Computed values

We ran DFT-r2SCAN on Li3PdGa3Sn2 [P-62m, No. 189] and found that its unit-cell volume (9 atoms) is 159.3 Å³ and its volume per atom is 17.70 Å³.
When Al4Sb3P [P-43m, No. 215] is calculated with DFT-r2SCAN, the unit cell volume is 216.1 Å³ and the number of atoms in the cell is 8.
We ran r2SCAN+U on Mn2Rh2O7 [Fd-3m] and found that its cell volume V is 928.4 Å³, its number of atoms in the cell is 88 and its volume per atom is 10.55 Å³.
We ran HSE06+D3 on Ge2SeS [Pmc2_1, No. 26] and found that its unit cell volume (8 atoms) is 178.8 Å³.
When MoSeTe [R3m, No. 160] is calculated with DFT (LDA), the volume of the unit cell (hexagonal axes, 9 atoms) is 195.5 Å³.
When SrPdCuZn [R3m, No. 160] is calculated with DFT-HSE06, the conventional cell volume (hexagonal axes) is 264.2 Å³, the number of formula units Z is 3 and the volume per atom is 22.01 Å³.
We ran MACE-MPA-0 (machine-learned potential) on BaBiO2Cl [Cmcm, No. 63] and found that its unit cell volume (Z = 4) is 470.9 Å³.
When Na4Br3Cl [Pm-3m, No. 221] is calculated with optB88-vdW, the unit-cell volume is 205.4 Å³ and the number of atoms in the cell is 8.